First-principles data

When Ga3AsTe2Se in Cm is calculated with r²SCAN+rVV10, the effective mass of electrons at an angle of 4° to the crystallographic c axis is 0.11 mₑ, the effective electron mass in the b direction is 0.12 mₑ and the conduction-band effective mass 4° off the bc-plane normal is 0.21 mₑ. When positive charge carriers (holes) in AlSO5H in C2/c is calculated with HSE06+SOC, the 300 K Seebeck coefficient when doped to 1e+18 carriers per cubic centimeter is 709 uV/K, the 300 K Seebeck coefficient when doped to 1e+19 carriers per cubic centimeter is 511 uV/K, the 300 K Seebeck coefficient when doped to 1e+20 carriers per cubic centimeter is 314 uV/K and the 300 K Seebeck coefficient when doped to 1e+21 carriers per cubic centimeter is 132 uV/K. We ran r²SCAN+SOC on Pt2Pd9Ni in P4/mmm and found that its μ₀M_spin is 0.34 T. We ran r²SCAN+rVV10 on Bi3Pt2Sr3 in Cmcm and found that its density of states at the Fermi energy is 0.34 per eV per atom.